| Compound | Symmetry | Theory | Result |
|---|---|---|---|
| ZnCrO4 | Cmcm | r²SCAN | electron Fröhlich coupling constant α 3.33; binding energy of the large electron polaron 181.5 meV; dimensionless Fröhlich parameter α (holes) 2.58; E_b of the large hole polaron 137.9 meV |
| tetragonal LaTeCl | P4/nmm, no. 129 | r2SCAN+rVV10 | electron Fröhlich coupling constant α 1.18; binding energy of the large electron polaron 28.3 meV |
| CsCu3S2 | P-3m1 | r2SCAN+rVV10 | electron Fröhlich coupling constant α 1.13; binding energy of the large electron polaron 16.2 meV; dimensionless Fröhlich parameter α (holes) 1.48; E_b of the large hole polaron 21.0 meV; static dielectric constant used in the polaron calculation 6.4; mean LO-phonon energy E_LO 14 meV |